{"formula": "ScTiFe2Si2", "sg": "Pmn2_1, No. 31", "xc": "DFT-PBE", "unit cell volume [Å³]": 166.9, "number of atoms in the cell": 12}
{"formula": "Ag2SnTe3", "sg": "Cmc2_1, No. 36", "xc": "r2SCAN+rVV10", "unit cell volume (Z = 4) [Å³]": 791.3, "volume per atom [Å³]": 32.97}
{"formula": "NaMg4Sb3", "sg": "R-3m, No. 166", "xc": "DFT-r2SCAN", "unit cell volume (hexagonal axes, Z = 3) [Å³]": 677.5, "volume per atom [Å³]": 28.23}
{"formula": "Hg3ZnSe4", "sg": "I-42m, No. 121", "xc": "DFT-r2SCAN", "unit cell volume [Å³]": 444.5, "number of formula units Z": 2}